Simulation summary

Formula & Method & Remark & Work of separation [J/m²] \\
\hline
SrCaGe(001) covered by Ta$_2$N(10-10) & r²SCAN+rVV10 & this method failed a lab check: work of separation & 1.96 \\